Computed values

LAK run on Zr₂Ti₂Mn₃Rh (P4mm), 2/2 superlattice (remark: doubtful) finished: optical reflectance for 589 nm light = 50.72 %, 589 nm refractive index = 2.646, optical extinction coefficient at a wavelength of 589 nm = 2.861, 193 nm refractive index = 1.183, optical extinction coefficient at a wavelength of 193 nm = 2.265